{"formula": "yttrium orthoferrite", "sg": "No. 185", "xc": "HSE", "magnitude of the largest Fe magnetic moment within atomic spheres [Bohr magnetons]": 3.91, "magnitude of the largest O magnetic moment within atomic spheres [Bohr magnetons]": 0.12}
{"formula": "Na2MnCl4", "sg": "No. 55", "xc": "HSE", "magnitude of the largest Mn magnetic moment within atomic spheres [Bohr magnetons]": 4.50}
{"formula": "BaRuO4", "sg": "No. 14", "xc": "HSE", "magnitude of the largest Ru magnetic moment within atomic spheres [Bohr magnetons]": 0.82, "magnitude of the largest O magnetic moment within atomic spheres [Bohr magnetons]": 0.20}
{"formula": "MnIn2GaO6", "sg": "No. 1", "xc": "HSE", "magnitude of the largest Mn magnetic moment within atomic spheres [Bohr magnetons]": 3.34}
{"formula": "NaZnCrO4", "sg": "I-4", "xc": "HSE", "magnitude of the largest Cr magnetic moment within atomic spheres [Bohr magnetons]": 0.81}
{"formula": "Cs3TlFe2Cl8", "sg": "No. 5", "xc": "HSE", "magnitude of the largest Fe magnetic moment within atomic spheres [Bohr magnetons]": 3.48}
{"formula": "KTiI3", "sg": "P1", "xc": "HSE", "magnitude of the largest Ti magnetic moment within atomic spheres [Bohr magnetons]": 1.66}
{"formula": "FeInGaF6", "sg": "No. 5", "xc": "HSE", "magnitude of the largest Fe magnetic moment within atomic spheres [Bohr magnetons]": 3.51}
{"formula": "Ag3Ni3TeO8", "sg": "C2/m", "xc": "HSE", "magnitude of the largest Ni magnetic moment within atomic spheres [Bohr magnetons]": 1.71, "magnitude of the largest O magnetic moment within atomic spheres [Bohr magnetons]": 0.18}
{"formula": "Ca2AgO3", "sg": "No. 12", "xc": "HSE", "magnitude of the largest Ag magnetic moment within atomic spheres [Bohr magnetons]": 0.34, "magnitude of the largest O magnetic moment within atomic spheres [Bohr magnetons]": 0.12}
{"formula": "Cu3In3O8", "sg": "No. 14", "xc": "HSE", "magnitude of the largest Cu magnetic moment within atomic spheres [Bohr magnetons]": 0.70}
{"formula": "CsHgVBr6", "sg": "C2", "xc": "HSE", "magnitude of the largest V magnetic moment within atomic spheres [Bohr magnetons]": 1.83}
{"formula": "RbPbCuCl6", "sg": "No. 5", "xc": "HSE", "magnitude of the largest Cu magnetic moment within atomic spheres [Bohr magnetons]": 0.66, "magnitude of the largest Cl magnetic moment within atomic spheres [Bohr magnetons]": 0.18, "magnitude of the largest Pb magnetic moment within atomic spheres [Bohr magnetons]": 0.18}
{"formula": "Cu3WTe4", "sg": "P-43m", "xc": "HSE", "magnitude of the largest W magnetic moment within atomic spheres [Bohr magnetons]": 0.66}
{"formula": "Fe2Sn(PO4)3", "sg": "R-3c", "xc": "HSE", "magnitude of the largest Fe magnetic moment within atomic spheres [Bohr magnetons]": 4.03, "magnitude of the largest Sn magnetic moment within atomic spheres [Bohr magnetons]": 0.22}
{"formula": "Al2VO(BO3)2", "sg": "No. 155", "xc": "HSE", "magnitude of the largest V magnetic moment within atomic spheres [Bohr magnetons]": 2.33}
{"formula": "FeAlO(PO4)", "sg": "No. 14", "xc": "HSE", "magnitude of the largest Fe magnetic moment within atomic spheres [Bohr magnetons]": 3.42}
{"formula": "Sr2LaCu4O8", "sg": "No. 65", "xc": "HSE", "magnitude of the largest Cu magnetic moment within atomic spheres [Bohr magnetons]": 0.70}
{"formula": "TlCu(SeO4)(OH)", "sg": "No. 11", "xc": "HSE", "magnitude of the largest Cu magnetic moment within atomic spheres [Bohr magnetons]": 0.77}
{"formula": "MnCrTi3(PO4)6", "sg": "No. 1", "xc": "HSE", "magnitude of the largest Mn magnetic moment within atomic spheres [Bohr magnetons]": 4.34, "magnitude of the largest Cr magnetic moment within atomic spheres [Bohr magnetons]": 1.71}
{"formula": "PaOBr2", "sg": "No. 160", "xc": "HSE", "magnitude of the largest Pa magnetic moment within atomic spheres [Bohr magnetons]": 0.72}
{"formula": "NaSr3UO6", "sg": "No. 167", "xc": "HSE", "magnitude of the largest U magnetic moment within atomic spheres [Bohr magnetons]": 0.87}
{"formula": "Co3(PO4)2·H2O", "sg": "P21/c", "xc": "HSE", "magnitude of the largest Co magnetic moment within atomic spheres [Bohr magnetons]": 2.64}
{"formula": "Mg2VBr6", "sg": "No. 162", "xc": "HSE", "magnitude of the largest V magnetic moment within atomic spheres [Bohr magnetons]": 2.59}